trigonal CoLaCa in P$\bar{3}$m1 | r²SCAN | electric field gradient V$_{zz}$ at Co: 4.98 ×10²¹ V/m² | Co-site field-gradient asymmetry parameter: 0.00 | magnitude of e²qQ/h at the Co site: 50.6 MHz | max. NQR freq. (Co): 10.8 MHz
CaMg2Au4Zn in R-3m | r²SCAN | bulk modulus B: 67 GPa
orthorhombic ZnCa$_2$O$_3$ in Pnma | GW (G₀W₀@r²SCAN) | computed bandgap: 4.91 eV
Rh(001)/β-NaFeO2-type MgSiN$_2$(010) | r²SCAN+rVV10 (remark: this method failed its lab check) | work of separation (WoS): 2.61 J/m2 | min(W$_{sep}$, 2γ_metal): 2.61 J/m2 | wetting angle: 99 degrees
SrLaMgTaO6 in Pc | r²SCAN (remark: signs depend on the cell's orientation) | EO coefficient r62: 1.38 pm/V | EO coefficient r53: 1.25 pm/V | EO coefficient r33: -1.19 pm/V | EO coefficient r21: 0.02 pm/V
trigonal Zr$_3$Lu$_2$C$_2$O$_4$ in P$\bar{3}$m1 | r²SCAN | density: 8.33 g/cm^3 | ΔE vs. competing phases: 96 meV atom⁻¹ | energy of cohesion: 7.31 eV/atom | density of states at the Fermi level: 0.13 per eV per atom
rhombohedral LiGdO$_2$ in R$\bar{3}$m | SevenNet-0 (machine-learned potential) | lowest ω$_{opt}$(Γ) (< 0 if imaginary): 67.40 1/cm
tetragonal Co$_2$YB$_2$ in I4/mmm, neutral Y monovacancy, Y-rich regime | r²SCAN | unrelaxed formation energy E$_f$: 4.82 eV | Δμ$_{tot}$: 0.0 Bohr magnetons
F₄InSc in C2/c, no. 15, native fluorine interstitial (Fᵢ), Δμ at the growth limit of lowest defect ΔH_f | r²SCAN with HSE06 band edges | ΔH$_f$ (E$_F$ = E$_{VBM}$ + E$_g$/2): 0.04 eV
orthorhombic BiSnGaSr$_2$ in Pmmn | r²SCAN+rVV10 | density of states at the Fermi energy: 0.20 per eV per atom
hexagonal Ba$_3$SiSe$_5$(10$\bar{1}$0) surface in P6$_3$mc | r²SCAN | surface energy per unit area: 0.50 J/m2
orthorhombic CoLiP$_3$O$_9$ in P2$_1$2$_1$2$_1$ | r²SCAN+U | magnitude of e²qQ/h at the Co site: 96.8 MHz | max. NQR freq. (Co): 20.7 MHz
Ba2Cu2AsSbF2 in P4mm, -1.2% biaxial strain in the (001) plane | r²SCAN | unit cell dimension a: 4.274 Å | length of lattice vector c: 9.421 Å | density: 6.140 g/cm^3 | average nearest-neighbor distance: 2.554 Å | d$_{min}$(F–first shell): 2.618 Å | longest F–X distance (X = first-shell neighbor): 2.657 Å
CaMg30ZnO32 in P4/mmm | r²SCAN | ΔE$_{hull}$: 19 meV atom⁻¹ | energy of cohesion: 5.20 eV/atom | density: 3.69 g/cm^3
monoclinic Zn$_2$MoO$_7$Se in P2$_1$ | BLYP (remark: it relaxed far from the starting structure) | computed bandgap: 3.76 eV
cubic cobalt phosphoselenide (CoPSe) in P2$_1$3, (001)-oriented surface, 8.3 Å slab | DFT-LDA | E$_{vac}$ − E$_{CBM}$: 5.02 eV